DFT results

[r2SCAN+U] ZnAlCrO₄ (Imma, no. 74): unit cell volume (Z = 4) = 276.4 Å³
[r2SCAN+U] Mn2CrO6 (P21/c): cell volume (18 atoms) = 167.9 Å³
[r²SCAN] B1 InAs: unit cell volume (Z = 4) = 183.3 Å³
[PBE+U] Gd₆Pt₁₃Al₄ (Im3̄m, no. 229): unit cell volume = 881.8 Å³, number of atoms in the cell = 46
[PBEsol] Na₃Si₁₇ (Fd3̄m, no. 227): unit cell volume (160 atoms) = 3168 Å³
[PET-OMat-S (machine-learned potential)] Ba₂Bi (I4/mmm, no. 139): unit cell volume = 557.3 Å³, number of atoms in the cell = 12
[r²SCAN] LiOCN (R3m, no. 160): unit-cell volume (hexagonal axes, 12 atoms) = 129.5 Å³
[r2SCAN+rVV10] Cs₄Au (Cmmm, no. 65): unit cell volume (10 atoms) = 811.3 Å³, volume per atom = 81.13 Å³
[PET-OMat-S (machine-learned potential)] Zn₂Cd₃HgS₄Se₂ (P1, no. 1): volume of the conventional unit cell (12 atoms) = 303.9 Å³
[SevenNet-l3i5 (machine-learned potential)] MgMn₂O₄ (Fddd, no. 70) (remark: doubtful): cell volume = 639.0 Å³, number of formula units Z = 8
[PBEsol] TlCdRhI₆ (P312, no. 149): unit cell volume = 335.8 Å³, number of formula units Z = 1
[PET-OMat-S (machine-learned potential)] WMo (Imma, no. 74): unit-cell volume = 127.8 Å³, number of formula units Z = 4